First-principles data

PBE (216 sites) and PyCCE gives NV⁻ in diamond at (−2, 0, 0)% strain, 3.5% ¹³C a Fermi contact hyperfine coupling a of ¹³C at C1 of 129 MHz, a number of nuclear memories per center of 1.22, a Ramsey dephasing time of 0.440 µs and a T2,echo of 0.281 ms.